DFT results

PBEsol predicts that AgW4 in #87 has a cell volume (10 atoms) of 159.3 Å³.
r2SCAN+rVV10 gives Ga2Al2SrS7 in #2 a cell volume (Z = 2) of 577.5 Å³.
HISS gives β-HgCu2I4 in #121 a unit-cell volume of 471.7 Å³ and a number of formula units Z of 2.
PET-OMAD-S (machine-learned potential) predicts that hexagonal CrSi2 has a unit cell volume of 104.4 Å³ and a number of atoms in the cell of 9.
PET-OMat-S (machine-learned potential) gives Al2NiCo in #26 a cell volume V (8 atoms) of 97.36 Å³.
PBE predicts that CrB-type NiZr has a unit cell volume of 134.4 Å³ and a number of formula units Z of 4.
rVV10 predicts that HfSiP2 in #6 has a unit cell volume (4 atoms) of 68.50 Å³.
r²SCAN predicts that NiMn4SiP4 in #121 has a volume of the conventional unit cell (Z = 2) of 323.2 Å³ and a volume per atom of 16.16 Å³.
PBEsol gives Cu2Ba3O5 in #71 a conventional cell volume of 316.1 Å³, a number of atoms in the cell of 20 and a volume per atom of 15.80 Å³.
PBE predicts that Cs2CdCl4 in Cmcm has a conventional cell volume (28 atoms) of 1224 Å³.
BEEF-vdW gives BiSbSe3 in #31 a cell volume V of 621.3 Å³, a number of formula units Z of 4 and a volume per atom of 31.06 Å³.
PBE gives elpasolite ScKRb2F6 in #225 a unit cell volume (Z = 4) of 774.0 Å³.
HSEsol predicts that SnAu2K2S4 in #2 has a unit cell volume (Z = 2) of 485.8 Å³ and a volume per atom of 26.99 Å³.
HSE06 predicts that Rh2Co4AlGa5 in I4/mmm (remark: doubtful) has a cell volume of 304.8 Å³ and a number of formula units Z of 2.
r²SCAN predicts that Ag2Pd8Ni in #12 has a unit cell volume (22 atoms) of 331.1 Å³.
r2SCAN+U gives Mg2CrP2O8 in #2 a cell volume (Z = 1) of 146.9 Å³.
AM05 predicts that Hf2Pt3Al in R-3m has a unit cell volume (hexagonal axes) of 295.8 Å³ and a number of formula units Z of 3.
r²SCAN predicts that ZnBe3Te4 in #215 has a conventional cell volume of 192.7 Å³ and a number of atoms in the cell of 8.
TPSSh predicts that BSi2As in #122 has a unit cell volume (Z = 4) of 259.2 Å³.
r²SCAN predicts that BiInNi4Lu2 in #123 has a unit cell volume of 131.9 Å³ and a number of atoms in the cell of 8.
r²SCAN predicts that Ta3PrO9 in #11 has a unit cell volume of 338.0 Å³, a number of atoms in the cell of 26 and a volume per atom of 13.00 Å³.
PET-MAD-S 1.6 (machine-learned potential) gives BiHgCsF6 in #149 a unit cell volume of 210.2 Å³ and a number of atoms in the cell of 9.
PBE predicts that AuLaO in #166 has a conventional cell volume (hexagonal axes) of 391.0 Å³ and a number of formula units Z of 6.
r²SCAN predicts that Y2MgHfS6 in P21/c has a unit cell volume of 422.0 Å³ and a number of formula units Z of 2.